Simulation summary

Compound; Space group; Functional; Result
NbIr; Pmma; r²SCAN; net magnetisation 0.00 μB per formula unit
FeCo4Ga; C2/m; r²SCAN; total magnetization per formula unit 9.86 μB